{"formula": "Ni2Mn3Fe(PO4)6", "sg": "P1", "xc": "r²SCAN+U", "electron effective mass along a direction 2° from [11−1] [m_0]": 0.73, "[1−11]-direction electron mass [m_0]": 1.2}
{"formula": "MgNi2O4", "sg": "I41/amd", "xc": "r²SCAN+U", "ab-plane effective electron mass [m_0]": 1.1, "m_e* along c [m_0]": 2.2}
{"formula": "C7H8N2O", "sg": "P21", "xc": "r²SCAN+rVV10", "electron effective mass along a direction 4° from [100] [m_0]": 1.2, "effective electron mass at 4° to the ab-plane normal [m_0]": 6.3, "electron m* (∥ b) [m_0]": 13}
{"formula": "tetragonal pentaerythritol (C5H12O4)", "xc": "r²SCAN+rVV10", "ab-plane effective electron mass [m_0]": 0.62, "m_e* along c [m_0]": 2.8}
{"formula": "magnesium cyanamide (MgCN2)", "sg": "Pnma", "xc": "r²SCAN", "m_e* along c [m_0]": 0.38, "electron m* (∥ b) [m_0]": 1.7, "effective electron mass in the a direction [m_0]": 42}
{"formula": "Cu3SbS3", "sg": "P21/c", "xc": "r²SCAN", "m_e* along c [m_0]": 0.76, "electron m* (∥ b) [m_0]": 0.84, "effective electron mass in the a direction [m_0]": 1.9}
{"formula": "C16H17IO3", "sg": "P-1", "xc": "r²SCAN+rVV10", "effective electron mass at 17° to the ab-plane normal [m_0]": 3.8, "electron effective mass along a direction 16° from [100] [m_0]": 6.3, "conduction-band effective mass 3° off the ac-plane normal [m_0]": 15}
{"formula": "Sr6Te5Se", "sg": "C2/m", "xc": "r²SCAN+rVV10", "electron effective mass along a direction 2° from [10−1] [m_0]": 0.36, "electron mass transverse to that direction [m_0]": 0.37}
{"formula": "MnIn2O5", "sg": "Pnma", "xc": "r²SCAN+U", "electron m* (∥ b) [m_0]": 0.34, "effective electron mass in the a direction [m_0]": 1.8, "m_e* along c [m_0]": 1.8}
{"formula": "SiCl3F", "sg": "Pnma", "xc": "r²SCAN+rVV10", "electron m* (∥ b) [m_0]": 0.55, "m_e* along c [m_0]": 0.61, "effective electron mass in the a direction [m_0]": 0.72}
{"formula": "K7TaAs4", "sg": "Pmn21", "xc": "r²SCAN+rVV10", "effective electron mass in the a direction [m_0]": 1.7, "m_e* along c [m_0]": 1.9, "electron m* (∥ b) [m_0]": 6.1}
{"formula": "NaRaRhF6", "sg": "P312", "xc": "r²SCAN", "ab-plane effective electron mass [m_0]": 11, "m_e* along c [m_0]": 8.2}